Computed values

1. Sn₂MgSc (P4/mmm): r2SCAN volume-specific absorption cross-section σ_abs/V of a small sphere in H₂O (400–700 nm) 17 μm²/μm³, volume-specific absorption cross-section σ_abs/V of a small sphere in H₂O (700–1350 nm) 4.2 μm²/μm³
2. Mo₆ThS₈ (R3̄): r2SCAN calculated energy band gap 1.00 eV
3. In₂Zn₃F₈ (C2/m): r2SCAN+rVV10 layer thickness between outermost atomic planes 5.12 Å, monolayer strain on release from the crystal 0.0 %, bulk layer spacing d 6.73 Å, closest atomic contact between neighboring layers 3.36 Å
4. (0001) hexagonal tantalum heminitride surface (P3̄1m): r2SCAN+rVV10 surface energy γ 3.19 J/m^2
5. Cs2AgCl7 (I4/mmm): PBEsol (remark: doubtful) hole eff. mass (directional harmonic avg.) 0.821 m₀
6. La6IrO12 (R-3): r2SCAN basal-plane hole effective mass 14 m₀, hole effective mass along the c axis 27 m₀
7. ordered In₀.₄Ga₀.₆ (R3̄m): r2SCAN ρ 6.78 g/cm^3, atomization energy per atom 2.57 eV/atom, electronic density of states at the Fermi level N(E_F) 0.40 per eV per atom
8. Pd₂BiF₈ (C2/m): r2SCAN+rVV10 magnetic moment per atom 0.00 μB per atom
9. ordered ZnAlSi₀.₅Ge₀.₅O₄F (C2): rev-vdW-DF2+U hole eff. mass (directional harmonic avg.) 2.794 m₀
10. ordered V₃In₀.₅Ga₀.₅ (Pm3̄): r2SCAN bare Drude plasma energy 1.70 eV, lowest plasmon energy ħω_pl 18.23 eV, percentage of solar radiation absorbed by an opaque slab 43 %, T_lum (film thickness 10 nm) 16 %, mean ε2 over 800–2500 nm (interband only, no Drude term) 42
11. FeK₂P₂O₇ (P4̄2₁m): r2SCAN+U lattice vibrational free energy at 50 K 80 meV per atom, lattice vibrational free energy at 100 K 78 meV per atom, lattice vibrational free energy at 200 K 66 meV per atom, lattice vibrational free energy at 298 K 48 meV per atom, lattice vibrational free energy at 600 K -42 meV per atom, lattice vibrational free energy at 1000 K -214 meV per atom
12. NpInCs₂Br₆ (Pmmn): r2SCAN+U site-resolved magnetic moment (Np) 3.76 Bohr magnetons